formula; space group; theory; cell volume per atom [Å3/atom]
orthorhombic Ni2Re; Cmcm; DFT (PBEsol); 12